DFT results

Compound & Space group & System & Functional & Remark & Result & expt. \\
\hline
orthorhombic KO10V4 & Cmcm, No. 63 & - & r2SCAN+U & - & magnetic moment per atom 0.07 μB/atom & - \\
monoclinic AcAg3F8 & Cm, No. 8 & - & DFT (r2SCAN) & - & magnetic moment per atom 0.00 μB/atom & - \\
hexagonal BN & P-6m2, No. 187 & -1.5% uniaxial strain along [1-100] & GFN1-xTB (tight binding) & - & lowest q = 0 optical phonon frequency ν_opt (minus sign if imaginary) 11.25 cm⁻¹ & - \\
triclinic AuF10Nb & P-1, No. 2 & - & r2SCAN+rVV10 & - & shear modulus 7.2 GPa; Young's modulus E 18.6 GPa; ν 0.28; density 4.63 g cm⁻³; incompressibility K 13.9 GPa; elastic anisotropy index Aᵁ 1.4 & - \\
B19 AuCd & - & on the lattice of ZrAu & DFT (r2SCAN) & - & average nearest-neighbor distance 2.954 Å; mean Cd-site bond distance (CN = 12) 3.031 Å & - \\
monoclinic CoO4Sn & P2/m, No. 10 & - & r2SCAN+U+rVV10 & - & magnetic moment per atom 0.04 μB/atom & - \\
rhombohedral GaMn3Se8V & R3m, No. 160 & - & DFT (r2SCAN) & - & mean Mn on-site force constant 125 N/m; mean Ga on-site force constant 128 N/m; mean V on-site force constant 101 N/m; mean Se on-site force constant 98 N/m & - \\
tetragonal RhZr3 & P4/mmm, No. 123 & - & DFT (r2SCAN) & - & ρλ along the worst axis 12.2 ×10⁻¹⁶ Ω m² & - \\
orthorhombic Ba2GdInSe5 & Cmc2_1, No. 36 & - & r2SCAN+rVV10 & - & Ba root mean square displacement (1D RMSD) at 0 K 0.041 Å; Gd root mean square displacement (1D RMSD) at 0 K 0.036 Å; In root mean square displacement (1D RMSD) at 0 K 0.042 Å; Se root mean square displacement (1D RMSD) at 0 K 0.045 Å & - \\
Sr2ZnGa5 & Cmcm & - & DFT (r2SCAN) & - & ρλ along the worst axis 37.8 ×10⁻¹⁶ Ω m² & - \\
monoclinic PtSr2Zn & P2_1/m, No. 11 & - & DFT (r2SCAN) & - & average Bader charge of Sr 1.28 e; average Bader charge of Pt -1.92 e; average Bader charge of Zn -0.65 e & - \\
orthorhombic Pd4Si4Sr3 & Immm, No. 71 & - & DFT (r2SCAN) & - & reflectivity (450 nm) 45 %; reflectivity (550 nm) 57 %; reflectivity (633 nm) 57 %; reflectivity (650 nm) 57 % & - \\
monoclinic GeO4Ti & Cc, No. 9 & +2% biaxial strain in the (100) plane, other dimensions held & G0W0+BSE & - & E_b (lowest direct exciton) 2.144 eV; lowest optically allowed excitonic transition energy 5.321 eV; index of refraction n at a wavelength of 589 nm accounting for electron-hole attraction 1.694 & - \\
EuCrH5 & Pnma & - & DFT (r2SCAN) & - & ρλ along the worst axis 341 ×10⁻¹⁶ Ω m²; spin polarization of the current -43 % & - \\
tetragonal CuGaO3SSr2 & P4/nmm, No. 129 & Cu vacancy, in the growth that favours it most & r2SCAN with HSE06 band edges & - & formation energy (E_F = E_g/2) -0.07 eV & - \\
(001) monoclinic H8O8SnSr2 surface & P2_1/c, No. 14 & half a plane of O4H2 termination above 2 H & DFT (r2SCAN) & - & Δz of surface H (positive away from the slab center) 0.26 Å & - \\
tetragonal Ca3In4Sc & P4/mmm, No. 123 & - & DFT (r2SCAN) & - & V/N 26.6 Å³/atom & - \\
germanium-arsenic-selenium glass (26 at.% Ge, 15 at.% As and 59 at.% Se) & - & - & r2SCAN+rVV10 & a learned potential made the glass & average Z*(As) 1.04 e; average Z*(Ge) 2.34 e; average Z*(Se) -1.29 e & - \\
orthorhombic C3HfZr2 & Immm, No. 71 & - & MS-B86bl & - & E_f -0.95 eV per atom & - \\
SrRh4As12 & Im-3 & - & DFT (r2SCAN) & - & electric field gradient (EFG) V_zz at strontium nuclei 0.00 ×10²¹ V/m²; electric field gradient (EFG) V_zz at rhodium nuclei -1.17 ×10²¹ V/m²; η_Q(Rh) 0.00; electric field gradient (EFG) V_zz at arsenic nuclei -11.6 ×10²¹ V/m²; η_Q(As) 0.42; modulus of the arsenic nuclear quadrupole coupling e²Qq/h 87.3 MHz & - \\
hexagonal AsNiZr & P6_3/mmc, No. 194 & - & DFT (r2SCAN) & - & ħω_p (intraband, unscreened) 3.91 eV; smallest principal Drude plasma energy ħω_p 3.60 eV; first (lowest) plasmon energy 17.98 eV; total solar absorptance of an opaque surface 51 %; luminous transmittance T_lum for a 10 nm thin film 29 %; hyperbolic window width 0.00 eV & - \\
orthorhombic GeS3SeZr & Cmc2_1, No. 36 & at 300 K & r2SCAN+rVV10 & - & a-axis κ_ph within one 100 nm crystallite 14 W m⁻¹ K⁻¹; b-axis κ_ph within one 100 nm crystallite 0.67 W m⁻¹ K⁻¹; lattice thermal conductivity along the c axis within a single 100 nm grain 3.2 W m⁻¹ K⁻¹ & - \\
orthorhombic Ag3S4V & Pmn2_1, No. 31 & mobile electrons & HSE06 + spin-orbit coupling & - & absolute Seebeck coefficient S(T = 900 K) at doping level N = 1e+18 cm⁻³ -760 μV/K; absolute Seebeck coefficient S(T = 900 K) at doping level N = 1e+19 cm⁻³ -590 μV/K; absolute Seebeck coefficient S(T = 900 K) at doping level N = 1e+20 cm⁻³ -392 μV/K; absolute Seebeck coefficient S(T = 900 K) at doping level N = 1e+21 cm⁻³ -192 μV/K & - \\
BaGa2Se2S2 & Cccm & - & r2SCAN+rVV10 & - & C44 16.4 GPa; C55 11.2 GPa; C66 24.1 GPa & - \\
trigonal Al6CoCu3 & P-3m1, No. 164 & - & DFT (r2SCAN) & - & magnetic moment per atom 0.00 μB/atom & - \\
MoPt & Pmma & -1.5% biaxial strain in the (001) plane & hybrid DFT (HSE06) & - & N(E) within ~0.2 eV of E_F 0.380 states/eV per atom; average band velocity magnitude at E_F 6.145 10⁵ m/s & - \\
hexagonal NiO2 & P6_3mc, No. 186 & - & r2SCAN+D3(BJ) & - & lattice parameter along the a axis 2.774 Å; density 5.146 g cm⁻³; average nearest-neighbor distance 1.856 Å & - \\
PtTeS/arsenene heterobilayer & - & - & HSE06 with r2SCAN's spin-orbit shift & - & theoretical band gap E_g of arsenene 2.117 eV; theoretical band gap E_g of PtTeS 1.230 eV & - \\
NiTi austenite & - & - & BLYP & - & E_f -0.39 eV per atom & formation enthalpy = -15.9 kcal/mol (CsCl type, 298 K) \\
triclinic Nb2S11Tl4 & P-1, No. 2 & - & r2SCAN+rVV10 & - & ratio of bulk to shear moduli (K/G) 3.08; v_l 2.51 km/s; shear wave velocity 1.20 km/s; v_m 1.35 km/s; Debye temperature (Θ_D) 136 K; glass limit of κ_lat 0.32 W m⁻¹ K⁻¹ & - \\
Cd2HgSTe2 & Cm & - & PET-OMAD-S (machine-learned potential) & - & E_f -0.34 eV per atom & - \\
KBiP2Se6 & P21 & - & r2SCAN+rVV10 shifted to the HSE06 gap & - & theoretical onset energy in excess of the band gap E_g 0.15 eV; lowest photon energy with direct absorption coefficient α_dir ≥ 10 μm⁻¹ 2.81 eV; α_direct at λ = 589 nm 0.00 per μm; photovoltaic efficiency limit of a 0.5 μm film from direct optical transitions 8.8 % & - \\